DFT results

Hf3ZrCl8 (R3m) | BEEF-vdW | cell volume V (hexagonal axes): 803.3 Å³ | number of formula units Z: 3 | volume per atom: 22.31 Å³
Ga₄Al₂P₃Sb₂As (Cm, monoclinic) | LDA | unit cell volume (24 atoms): 544.8 Å³ | volume per atom: 22.70 Å³
CdCoSn2O6 (R3) | SevenNet-0 (machine-learned potential) | cell volume V (hexagonal axes, 30 atoms): 378.6 Å³ | volume per atom: 12.62 Å³
MgZn2O3 (Pmn21) | GGA-PBEsol | volume of the unit cell (Z = 2): 141.7 Å³
RuTeSe (Pbca, orthorhombic) | r²SCAN | cell volume: 488.2 Å³ | number of formula units Z: 8
Si₂O₃(SO₄) (C2, monoclinic) | r²SCAN0 | conventional cell volume: 258.0 Å³ | number of formula units Z: 2 | volume per atom: 12.90 Å³
Sr₂TiSnO₆ (I4/m, tetragonal) | GGA-PBEsol | volume of the conventional unit cell: 250.4 Å³ | number of atoms in the cell: 20
Ta₄AlC₃ (P6₃/mmc, hexagonal) | PBEsol, at 300 K with vibrations, on the crystal relaxed again in that | volume of the unit cell (Z = 2): 202.4 Å³ | volume per atom: 12.65 Å³
Sr2Cu3O4I2 (I4/mmm) | r²SCAN | unit cell volume: 442.6 Å³ | number of atoms in the cell: 22 | volume per atom: 20.12 Å³
RbMn₂AlO₆ (C2/m, monoclinic) | r²SCAN+rVV10 | unit cell volume (Z = 2): 277.4 Å³ | volume per atom: 13.87 Å³
Fe₃CoPdNi (Amm2, orthorhombic) | EAM (force field) | volume of the conventional unit cell: 145.5 Å³ | number of formula units Z: 2 | volume per atom: 12.12 Å³
RuPb₂ (P4/mmm, tetragonal) | r²SCAN | unit-cell volume (3 atoms): 71.72 Å³ | volume per atom: 23.91 Å³